WMo (Imma) was studied in PBE, where its unit cell volume equals 127.1 Å³ and its number of formula units Z equals 4.

Li8Rh4Al3Ga (P-43m, #215) was studied in r2SCAN, where its unit cell volume equals 210.7 Å³, its number of formula units Z equals 1 and its volume per atom equals 13.17 Å³.

TlAlF4 (P4/mbm, #127) was studied in r2SCAN, where its unit cell volume equals 164.9 Å³, its number of formula units Z equals 2 and its volume per atom equals 13.74 Å³.

Ag3AsO4 (P-43n, #218) was studied in r2SCAN, where its unit cell volume equals 232.0 Å³ and its number of atoms in the cell equals 16.